First-principles data

With MS0, we obtain for In4AlP4Sb (space group Imm2) a unit-cell volume of 525.6 Å³ and a number of atoms in the cell of 20.